DFT results

compound, symmetry, system, functional, median group velocity of heat-carrying phonons along the direction of highest thermal conductivity [km s⁻¹], median heat-carrier lifetime in the most thermally conductive direction [ps]
Li2ZnGeO4, Pmn21, at 600 K, DFT-r2SCAN, 2.5, 6.9